* CuAsO2 in C2: r²SCAN E above hull 73 meV atom⁻¹, cohesive energy 4.03 eV/atom, ρ 4.82 g/cm³
* C$_{16}$H$_{11}$NOS in Cc, No. 9: r2SCAN+rVV10 per-atom electron population of the occupied C(2p) states 2.8, carbon 2p band centre (filled states only, valence band top at zero) -4.93 eV, per-atom electron population of the occupied H(1s) states 0.7, hydrogen 1s band centre (filled states only, valence band top at zero) -5.87 eV, per-atom electron population of the occupied O(2p) states 4.6, oxygen 2p band centre (filled states only, valence band top at zero) -3.77 eV
* CdHg4SSeTe3 in Cm: r²SCAN lowest zone-center optical phonon frequency (negative if imaginary) 15.25 1/cm
* BaFeSi (barium iron silicide) in Cmcm, No. 63: r2SCAN+rVV10 (remark: elastically unstable) stiffness coefficient c$_{44}$ 3.7 GPa, stiffness coefficient c$_{55}$ 24.3 GPa, stiffness coefficient c$_{66}$ -4.7 GPa
* Ag$_2$PbAlF$_8$ (silver lead aluminum fluoride) in P$\bar{1}$, No. 2: r²SCAN magnetic moment per atom 0.08 Bohr magnetons per atom
* K$_2$SrHgCl$_6$ (potassium strontium mercury chloride) in R3, No. 146: r2SCAN+rVV10 minimum mercury–chlorine bond distance d$_{min}$ 2.65 Å, minimum strontium–chlorine bond distance d$_{min}$ 2.83 Å, minimum potassium–chlorine bond distance d$_{min}$ 3.06 Å
* Cd3ZnTe3S in Pmm2, -1% uniaxial strain along [001]: HSE06 mean atomic volume 30.8 Å³/atom
* CsNaZn$_2$Sb$_2$ (cesium sodium zinc antimonide) in P$\bar{3}$m1, No. 164: PBEsol hole eff. mass (directional harmonic avg.) 0.104 m0, polycrystalline shear modulus in the Voigt-Reuss-Hill approximation 19.09 GPa, E$_{VRH}$ 46.29 GPa, C11 88.56 GPa, C12 25.79 GPa
* Hf$_2$Pd/GaN(10$\bar{1}$0): r²SCAN interfacial energy σ -0.54 J/m2
* cubic Ac(100)/cubic LiCl(100): r2SCAN+rVV10 with HSE06 band edges (remark: this method failed a lab check: a barrier's change between two metals on one substrate) electron Schottky barrier 1.91 eV, hole Schottky barrier 5.98 eV
* ZnBa$_2$SbO$_6$ in Fm$\bar{3}$m, No. 225: r²SCAN J$_s$ 0.085 T, spin polarization P at the Fermi energy -99 %
* SnZrHf$_2$Te$_6$S$_2$ in P2/m, No. 10: HSE06 theoretical E$_{gap}$ 0.00 eV